First-principles data

When Li2Ca4Te5 [Imm2, No. 44] is calculated with DFT-PBE, the cell volume V (Z = 2) is 658.7 Å³.

We ran DFT (r2SCAN) on Cu6AuAl [P-6m2, No. 187] and found that its cell volume V (8 atoms) is 101.0 Å³.

When NaSc2NbO6 [P4mm, No. 99] is calculated with SevenNet-l3i5 (machine-learned potential), the cell volume V is 136.5 Å³, the number of formula units Z is 1 and the volume per atom is 13.65 Å³.

We ran DFT (LDA) on In6N2As3Sb [P3m1, No. 156] and found that its cell volume V is 284.3 Å³ and its number of formula units Z is 1.

When Na2SnZrTe4 [P2/m] is calculated with PET-OMAD-S (machine-learned potential), the cell volume V (Z = 1) is 237.6 Å³ and the volume per atom is 29.70 Å³.

When SrPbO2 [Pmmn, No. 59] is calculated with DFT (r2SCAN), the cell volume V is 173.0 Å³, the number of formula units Z is 2 and the volume per atom is 21.63 Å³.

When ScZr2In [I4/mmm, No. 139] is calculated with r2SCAN+rVV10, the cell volume V (Z = 2) is 178.2 Å³ and the volume per atom is 22.27 Å³.

When ordered Cd0.25Zn0.75S0.5Se0.5 [Pmm2, No. 25] is calculated with hybrid DFT (HSE06), the cell volume V (8 atoms) is 182.7 Å³ and the volume per atom is 22.83 Å³.

We ran DFT (r2SCAN) on CuIn [Pm-3m] and found that its cell volume V is 33.95 Å³, its number of atoms in the cell is 2 and its volume per atom is 16.97 Å³.

When Ag3Sn [Pmmn, No. 59] is calculated with DFT (LDA), the cell volume V is 140.4 Å³ and the number of atoms in the cell is 8.

When B2 FeRh [Pm-3m] is calculated with optB88-vdW, the cell volume V is 27.00 Å³ and the number of formula units Z is 1.

We ran DFT (r2SCAN) on VFeNi2 [P4/mmm, No. 123] and found that its cell volume V is 45.36 Å³ and its number of atoms in the cell is 4.

When LiNbO3-type ZnTiO3 [R3c] is calculated with DFT (r2SCAN), the cell volume V (hexagonal axes, Z = 6) is 307.8 Å³.

We ran DFT-PBEsol on BiNbO4 [Cmmm, No. 65] and found that its cell volume V (Z = 2) is 167.5 Å³ and its volume per atom is 13.96 Å³.

When Mg4Ni2PdCu [C2/m, No. 12] is calculated with EAM (force field), the cell volume V (16 atoms) is 275.7 Å³.

When CdTl4Sb4Se [R3m] is calculated with vdW-DF2, the cell volume V (hexagonal axes) is 1246 Å³, the number of atoms in the cell is 30 and the volume per atom is 41.54 Å³.